{"compound": "Au2CoSc8", "space_group": "C2/m", "method": "DFT-r2SCAN", "energy above the ground-state hull [meV/atom]": 8, "E_coh [eV/atom]": 4.42, "density of states at the Fermi level [per eV per atom]": 0.49, "bare Sommerfeld coefficient [mJ/(mol K²)]": 12.8, "density [g/cm³]": 5.87, "SOC-corrected formation energy [eV/atom]": -0.458}
{"compound": "KZn2Ge2", "space_group": "I4/mmm", "method": "DFT-r2SCAN", "energy above the ground-state hull [meV/atom]": 41, "E_coh [eV/atom]": 2.44, "density of states at the Fermi level [per eV per atom]": 0.23, "bare Sommerfeld coefficient [mJ/(mol K²)]": 2.75, "density [g/cm³]": 5.13}
{"compound": "VYbO3", "space_group": "P-1", "method": "r²SCAN+U", "energy above the ground-state hull [meV/atom]": 0.0, "density of states at the Fermi level [per eV per atom]": 0.62, "bare Sommerfeld coefficient [mJ/(mol K²)]": 7.35, "density [g/cm³]": 8.25, "SOC-corrected formation energy [eV/atom]": -3.119}
{"compound": "LaY2Ni", "space_group": "Pnma", "method": "DFT-r2SCAN", "energy above the ground-state hull [meV/atom]": 7, "E_coh [eV/atom]": 4.40, "density of states at the Fermi level [per eV per atom]": 0.66, "bare Sommerfeld coefficient [mJ/(mol K²)]": 6.28, "density [g/cm³]": 5.54}
{"compound": "Pd12Ca", "space_group": "P6/mmm", "method": "DFT-r2SCAN", "energy above the ground-state hull [meV/atom]": 95, "E_coh [eV/atom]": 4.03, "density of states at the Fermi level [per eV per atom]": 1.24, "bare Sommerfeld coefficient [mJ/(mol K²)]": 37.8, "density [g/cm³]": 10.23}
{"compound": "SnAuYb", "space_group": "Imm2", "method": "DFT-r2SCAN", "energy above the ground-state hull [meV/atom]": 0.0, "E_coh [eV/atom]": 3.72, "density of states at the Fermi level [per eV per atom]": 0.64, "bare Sommerfeld coefficient [mJ/(mol K²)]": 4.50, "density [g/cm³]": 11.55, "SOC-corrected formation energy [eV/atom]": -0.835}
{"compound": "SnRh3Mg3", "space_group": "R-3m", "method": "DFT-r2SCAN", "energy above the ground-state hull [meV/atom]": 7, "E_coh [eV/atom]": 4.11, "density of states at the Fermi level [per eV per atom]": 0.15, "bare Sommerfeld coefficient [mJ/(mol K²)]": 2.45, "density [g/cm³]": 6.97, "SOC-corrected formation energy [eV/atom]": -0.576}
{"compound": "Ni9ZrLa2", "space_group": "R-3m", "method": "DFT-r2SCAN", "energy above the ground-state hull [meV/atom]": 73, "E_coh [eV/atom]": 4.87, "density of states at the Fermi level [per eV per atom]": 0.75, "bare Sommerfeld coefficient [mJ/(mol K²)]": 21.1, "density [g/cm³]": 8.67}
{"compound": "Ag4HfY", "space_group": "P4/mmm", "method": "DFT-r2SCAN", "energy above the ground-state hull [meV/atom]": 66, "E_coh [eV/atom]": 3.81, "density of states at the Fermi level [per eV per atom]": 0.30, "bare Sommerfeld coefficient [mJ/(mol K²)]": 4.26, "density [g/cm³]": 9.81, "SOC-corrected formation energy [eV/atom]": -0.147}
{"compound": "Sr2Pd2Au", "space_group": "Immm", "method": "DFT-r2SCAN", "energy above the ground-state hull [meV/atom]": 14, "E_coh [eV/atom]": 3.75, "density of states at the Fermi level [per eV per atom]": 0.29, "bare Sommerfeld coefficient [mJ/(mol K²)]": 3.45, "density [g/cm³]": 8.07, "SOC-corrected formation energy [eV/atom]": -0.708}
{"compound": "In7Ag2Ca3", "space_group": "R-3m", "method": "DFT-r2SCAN", "energy above the ground-state hull [meV/atom]": 95, "E_coh [eV/atom]": 2.77, "density of states at the Fermi level [per eV per atom]": 0.36, "bare Sommerfeld coefficient [mJ/(mol K²)]": 10.2, "density [g/cm³]": 6.25}
{"compound": "AuCu3Pd12", "space_group": "P4/mmm", "method": "DFT-r2SCAN", "energy above the ground-state hull [meV/atom]": 2, "E_coh [eV/atom]": 4.08, "density of states at the Fermi level [per eV per atom]": 1.18, "bare Sommerfeld coefficient [mJ/(mol K²)]": 44.5, "density [g/cm³]": 11.93, "SOC-corrected formation energy [eV/atom]": -0.060}
{"compound": "CuNi2Fe", "space_group": "I4/mmm", "method": "DFT-r2SCAN", "energy above the ground-state hull [meV/atom]": 39, "E_coh [eV/atom]": 4.52, "density of states at the Fermi level [per eV per atom]": 0.46, "bare Sommerfeld coefficient [mJ/(mol K²)]": 4.36, "density [g/cm³]": 8.89}
{"compound": "Ni2Li3H7", "space_group": "I4/mmm", "method": "DFT-r2SCAN", "energy above the ground-state hull [meV/atom]": 0.0, "E_coh [eV/atom]": 2.85, "density of states at the Fermi level [per eV per atom]": 0.04, "bare Sommerfeld coefficient [mJ/(mol K²)]": 1.0, "density [g/cm³]": 2.82}
{"compound": "Y6CuSb2", "space_group": "P-62m", "method": "r²SCAN+rVV10", "energy above the ground-state hull [meV/atom]": 0.0, "E_coh [eV/atom]": 4.69, "density of states at the Fermi level [per eV per atom]": 0.64, "bare Sommerfeld coefficient [mJ/(mol K²)]": 13.59, "density [g/cm³]": 5.71, "SOC-corrected formation energy [eV/atom]": -0.715}
{"compound": "Co3GaAl3", "space_group": "R-3m", "method": "DFT-r2SCAN", "energy above the ground-state hull [meV/atom]": 111, "E_coh [eV/atom]": 4.32, "density of states at the Fermi level [per eV per atom]": 0.37, "bare Sommerfeld coefficient [mJ/(mol K²)]": 6.09, "density [g/cm³]": 6.06}
{"compound": "Co4TmB", "space_group": "P6/mmm", "method": "DFT-r2SCAN", "energy above the ground-state hull [meV/atom]": 46, "density of states at the Fermi level [per eV per atom]": 0.58, "bare Sommerfeld coefficient [mJ/(mol K²)]": 8.16, "density [g/cm³]": 9.56, "total magnetization excluding 4f moments [μB per formula unit]": 4.51}
{"compound": "PtLa4Te2Se", "space_group": "P2/m", "method": "r²SCAN+rVV10", "energy above the ground-state hull [meV/atom]": 17, "E_coh [eV/atom]": 5.63, "density of states at the Fermi level [per eV per atom]": 0.61, "bare Sommerfeld coefficient [mJ/(mol K²)]": 11.52, "density [g/cm³]": 7.25, "SOC-corrected formation energy [eV/atom]": -1.776}
{"compound": "Ni6SiB2", "space_group": "Immm", "method": "DFT-r2SCAN", "energy above the ground-state hull [meV/atom]": 25, "E_coh [eV/atom]": 5.35, "density of states at the Fermi level [per eV per atom]": 0.54, "bare Sommerfeld coefficient [mJ/(mol K²)]": 11.43, "density [g/cm³]": 7.93}
{"compound": "CrNbGe", "space_group": "P-62m", "method": "DFT-r2SCAN", "energy above the ground-state hull [meV/atom]": 3, "E_coh [eV/atom]": 4.90, "density of states at the Fermi level [per eV per atom]": 0.76, "bare Sommerfeld coefficient [mJ/(mol K²)]": 5.37, "density [g/cm³]": 7.75}
{"compound": "HgPd5As", "space_group": "P4/mmm", "method": "DFT-r2SCAN", "energy above the ground-state hull [meV/atom]": 0.0, "E_coh [eV/atom]": 3.74, "density of states at the Fermi level [per eV per atom]": 0.35, "bare Sommerfeld coefficient [mJ/(mol K²)]": 5.81, "density [g/cm³]": 11.75, "SOC-corrected formation energy [eV/atom]": -0.340}
{"compound": "InZn2Rh4Mg", "space_group": "P4/mmm", "method": "DFT-r2SCAN", "energy above the ground-state hull [meV/atom]": 35, "E_coh [eV/atom]": 4.09, "density of states at the Fermi level [per eV per atom]": 0.39, "bare Sommerfeld coefficient [mJ/(mol K²)]": 7.28, "density [g/cm³]": 9.80}
{"compound": "GaZn4Ag", "space_group": "C2/c", "method": "DFT-r2SCAN", "energy above the ground-state hull [meV/atom]": 103, "E_coh [eV/atom]": 1.86, "density of states at the Fermi level [per eV per atom]": 0.25, "bare Sommerfeld coefficient [mJ/(mol K²)]": 3.54, "density [g/cm³]": 7.67}
{"compound": "MnCoTlSe3", "space_group": "P21/m", "method": "DFT-r2SCAN", "energy above the ground-state hull [meV/atom]": 46, "E_coh [eV/atom]": 3.47, "density of states at the Fermi level [per eV per atom]": 0.16, "bare Sommerfeld coefficient [mJ/(mol K²)]": 2.22, "density [g/cm³]": 6.10, "SOC-corrected formation energy [eV/atom]": -0.506}
{"compound": "BiSr2O4", "space_group": "Pbam", "method": "DFT-r2SCAN", "energy above the ground-state hull [meV/atom]": 41, "E_coh [eV/atom]": 4.72, "density of states at the Fermi level [per eV per atom]": 0.29, "bare Sommerfeld coefficient [mJ/(mol K²)]": 4.83, "density [g/cm³]": 6.57, "SOC-corrected formation energy [eV/atom]": -2.187}
{"compound": "HgBa", "space_group": "Pm-3m", "method": "DFT-r2SCAN", "energy above the ground-state hull [meV/atom]": 0.0, "E_coh [eV/atom]": 1.84, "density of states at the Fermi level [per eV per atom]": 0.69, "bare Sommerfeld coefficient [mJ/(mol K²)]": 3.26, "density [g/cm³]": 7.77, "SOC-corrected formation energy [eV/atom]": -0.645}
{"compound": "CoMnTi4", "space_group": "P4/mmm", "method": "DFT-r2SCAN", "energy above the ground-state hull [meV/atom]": 62, "E_coh [eV/atom]": 4.58, "density of states at the Fermi level [per eV per atom]": 0.92, "bare Sommerfeld coefficient [mJ/(mol K²)]": 13.02, "density [g/cm³]": 5.50}
{"compound": "GaCrTiC", "space_group": "P-3m1", "method": "DFT-r2SCAN", "energy above the ground-state hull [meV/atom]": 91, "E_coh [eV/atom]": 5.12, "density of states at the Fermi level [per eV per atom]": 0.37, "bare Sommerfeld coefficient [mJ/(mol K²)]": 3.48, "density [g/cm³]": 5.86}
{"compound": "Ir2ZrHf", "space_group": "Cmcm", "method": "DFT-r2SCAN", "energy above the ground-state hull [meV/atom]": 0.0, "E_coh [eV/atom]": 7.61, "density of states at the Fermi level [per eV per atom]": 0.32, "bare Sommerfeld coefficient [mJ/(mol K²)]": 3.04, "density [g/cm³]": 15.05, "SOC-corrected formation energy [eV/atom]": -1.029}
{"compound": "Au4Y3Ge2Si2", "space_group": "Immm", "method": "DFT-r2SCAN", "energy above the ground-state hull [meV/atom]": 33, "E_coh [eV/atom]": 4.67, "density of states at the Fermi level [per eV per atom]": 0.17, "bare Sommerfeld coefficient [mJ/(mol K²)]": 4.4, "density [g/cm³]": 9.76, "SOC-corrected formation energy [eV/atom]": -0.767}
{"compound": "AlGa4Co5", "space_group": "P4/mmm", "method": "DFT-r2SCAN", "energy above the ground-state hull [meV/atom]": 0.0, "E_coh [eV/atom]": 4.12, "density of states at the Fermi level [per eV per atom]": 0.31, "bare Sommerfeld coefficient [mJ/(mol K²)]": 7.2, "density [g/cm³]": 8.61}
{"compound": "TiY2Si2", "space_group": "P4/mbm", "method": "DFT-r2SCAN", "energy above the ground-state hull [meV/atom]": 51, "E_coh [eV/atom]": 5.21, "density of states at the Fermi level [per eV per atom]": 0.44, "bare Sommerfeld coefficient [mJ/(mol K²)]": 5.15, "density [g/cm³]": 4.40}